compound; space group; functional; remark; result
B2 CoAl; Pm-3m; r2SCAN; -; "volume of the unit cell 22.46 Å³; number of formula units Z 1"
GeSi4C4Sn; P3m1; PBEsol; -; volume of the unit cell (10 atoms) 131.3 Å³
Ag₃Ni₂Ti₃; P-62m; r2SCAN; -; "volume of the conventional unit cell 122.1 Å³; number of formula units Z 1"
GdCoNi3B; Cmmm; r2SCAN; -; "unit cell volume 294.2 Å³; number of atoms in the cell 24"
half-Heusler PtErSb; -; CHGNet 0.3.0 (machine-learned potential); -; unit cell volume (12 atoms) 284.4 Å³
CeAc2O4S; R-3m; r2SCAN+U; -; unit cell volume (hexagonal axes, Z = 3) 448.8 Å³
wurtzite SiGe; P63mc; PBEsol; -; cell volume V (4 atoms) 84.82 Å³
AlBN2; Amm2; vdW-DF-C09; doubtful: it relaxed to a cell whose proportions differ from the given one's by over 8%; "conventional cell volume 80.27 Å³; number of formula units Z 2"
MoW₃; Pmm2; PBEsol; -; "unit cell volume 126.8 Å³; number of formula units Z 2; volume per atom 15.85 Å³"
Mn₂LaSb₂; P-3m1; PBEsol; doubtful; "unit-cell volume 123.4 Å³; number of atoms in the cell 5"
zincblende AlSb; -; LDA; -; "unit cell volume 227.0 Å³; number of atoms in the cell 8; volume per atom 28.38 Å³"
Hf₃BN₂; Immm; r2SCAN; -; unit cell volume (Z = 2) 148.1 Å³